DFT results

Ga(010) deposited on BaF₂(111) | r2SCAN+rVV10 (remark: this method failed a lab check: a work of adhesion's change between two substrates) | W_sep: 0.36 J/m² | effective work of adhesion min(W_sep, 2γ_metal): 0.36 J/m² | Young contact angle θY: 137 degrees
MgSiN₂(100) covered by ScAlN₂(010) [wurtzite (10-10)] | r2SCAN+rVV10 | W_sep: 3.99 J/m² | shortest interatomic distance across the interface: 1.82 Å | interface dipole barrier: -1.98 eV
BaTe₃(001) covered by HfIr₃(100) | r2SCAN+rVV10 (remark: this method failed a lab check: work of separation) | W_sep: 3.07 J/m²
Pbcn W2C(101) on Fd-3m Ge(111) | r2SCAN+rVV10 (remark: this method failed a lab check: work of separation) | W_sep: 3.02 J/m²